Calculated properties

Task: estimate the DFT-r2SCAN result for monoclinic C$_8$ErMo$_{15}$ in Cm.
Answer: conventional cell volume 612.0 Å³ and number of atoms in the cell 48

Q: What does SevenNet-0 (machine-learned potential) give for trigonal Ge$_4$Ni$_7$Pd in P$\bar{3}$m1?
A: The conventional cell volume (12 atoms) is 148.3 Å³.

Task: estimate the MS2 result for hexagonal BiClTe in P6$_3$mc.
Answer: conventional cell volume 206.2 Å³ and number of formula units Z 2

Task: estimate the DFT-r2SCAN result for hexagonal As$_2$FeSc$_6$ in P$\bar{6}$2m.
Answer: conventional cell volume 179.8 Å³ and number of formula units Z 1

Q: What does DFT-PBEsol give for RbNa2As in R-3m?
A: The conventional cell volume (hexagonal axes) is 363.2 Å³ and the number of atoms in the cell is 12.

Q: What does BEEF-vdW give for monoclinic Ni$_7$Zn$_3$ in C2/m?
A: The conventional cell volume is 235.7 Å³ and the number of formula units Z is 2.

Q: What does DFT-r2SCAN give for Hf₂Tl₂N in P-3m1?
A: The conventional cell volume (5 atoms) is 95.40 Å³ and the volume per atom is 19.08 Å³.

Task: estimate the DFT-PBEsol result for tetragonal CoNi in P4/nmm.
Answer: conventional cell volume (Z = 2) 41.45 Å³

Q: What does DFT-r2SCAN give for B2 CaCd?
A: The conventional cell volume is 55.55 Å³ and the number of atoms in the cell is 2.

Task: estimate the DFT-PBEsol result for anti-NiAs-type NNb.
Answer: conventional cell volume (Z = 2) 42.58 Å³

Task: estimate the PET-OMat-S (machine-learned potential) result for zinc-blende MnN in F-43m.
Answer: conventional cell volume 79.71 Å³, number of formula units Z 4 and volume per atom 9.964 Å³

Task: estimate the optB86b-vdW result for trigonal MoTe$_4$W in P$\bar{3}$m1.
Answer: conventional cell volume 304.3 Å³ and number of formula units Z 2

Task: estimate the DFT-r2SCAN result for orthorhombic Ba$_2$In$_4$PdRh in Amm2.
Answer: conventional cell volume 426.7 Å³ and number of atoms in the cell 16

Task: estimate the DFT-HSE06 result for tetragonal GeIr$_2$Zn in P4/mmm.
Answer: conventional cell volume (4 atoms) 55.21 Å³

Q: What does DFT-r2SCAN give for orthorhombic Lu$_{12}$Ni$_5$Zn$_2$ in Imm2?
A: The conventional cell volume (Z = 2) is 831.1 Å³.

Q: What does DFT-r2SCAN give for cubic AlInPd$_2$ in Fm$\bar{3}$m?
A: The conventional cell volume is 254.2 Å³ and the number of atoms in the cell is 16.

Task: estimate the PET-OMat-S (machine-learned potential) result for tetragonal Re$_5$V$_4$ in I4/mmm.
Answer: conventional cell volume (Z = 2) 255.7 Å³

Task: estimate the SCAN+rVV10 result for orthorhombic AuSiY in Cmc2$_1$.
Answer: conventional cell volume 243.0 Å³ and number of formula units Z 4

Task: estimate the DFT-PBEsol result for Sr2HfZrO6 in C2/m.
Answer: conventional cell volume 272.0 Å³, number of atoms in the cell 20 and volume per atom 13.60 Å³

Task: estimate the MACE-MPA-0 (machine-learned potential) result for monoclinic CaH$_4$Mg$_3$N$_4$ in P2.
Answer: conventional cell volume 131.4 Å³, number of atoms in the cell 12 and volume per atom 10.95 Å³

Q: What does DFT-r2SCAN give for tetragonal Ga$_2$Po$_4$Sr in I422?
A: The conventional cell volume is 504.5 Å³, the number of atoms in the cell is 14 and the volume per atom is 36.04 Å³.

Q: What does DFT-PBEsol give for tetragonal Cu$_3$Pt$_4$ in I4/mmm?
A: The conventional cell volume is 188.8 Å³ and the number of formula units Z is 2.

Task: estimate the optB88-vdW result for tetragonal Mg$_2$O$_3$Zn in I4/mmm.
Answer: conventional cell volume 117.3 Å³ and number of atoms in the cell 12

Q: What does SOGGA give for TaCu5 in C2/m?
A: The conventional cell volume (12 atoms) is 149.1 Å³ and the volume per atom is 12.42 Å³.

Task: estimate the r²SCAN+D3(BJ) result for triclinic C$_6$H$_6$Br$_2$N$_2$O in P$\bar{1}$.
Answer: conventional cell volume (34 atoms) 400.8 Å³ and volume per atom 11.79 Å³

Q: What does DFT-PBEsol give for monoclinic Lu$_2$Na$_3$S$_6$Y in C2/m?
A: The conventional cell volume is 515.3 Å³, the number of formula units Z is 2 and the volume per atom is 21.47 Å³.

Task: estimate the DFT-PBE result for γ-BrCu.
Answer: conventional cell volume (Z = 4) 189.4 Å³

Task: estimate the MACE-MPA-0 (machine-learned potential) result for tetragonal NiPt in I4$_1$/amd.
Answer: conventional cell volume 108.0 Å³, number of atoms in the cell 8 and volume per atom 13.51 Å³

Q: What does DFT-r2SCAN give for B2 VRu in Pm-3m?
A: The conventional cell volume is 26.63 Å³ and the number of atoms in the cell is 2.

Task: estimate the TM result for trigonal Al$_2$Pd$_9$Sn in P$\bar{3}$m1.
Answer: conventional cell volume (Z = 1) 178.3 Å³ and volume per atom 14.86 Å³

Q: What does PET-OMAD-S+D3(BJ) (machine-learned potential) give for orthorhombic O$_2$Si in Ima2?
A: The conventional cell volume is 422.5 Å³ and the number of atoms in the cell is 24.

Q: What does HISS give for tetragonal C$_3$HfY$_2$ in I4/mmm?
A: The conventional cell volume (Z = 2) is 178.1 Å³ and the volume per atom is 14.84 Å³.